Simulation summary

PBEsol with the coupling to phonons gives tetragonal GeLaOZn (space group No. 129) a γ of 4.82 mJ/(mol K²).